Calculated properties

Ba4Au2Br(0001) surface in R-3m by RPBE -> Ead of N using RPBE 0.07 eV
YNi4Ge(010) surface in Cmmm by RPBE -> Ead of N using RPBE -0.34 eV